Calculated properties

(100)-oriented Nb5Co surface (Cmmm), slab thickness = 9.1 Å
functional: DFT-LDA
electron work function: 4.2 eV

(001)-oriented CaY4Bi5 surface (Immm), terminated by CaBi over Y
functional: r²SCAN+rVV10
electron work function: 4.4 eV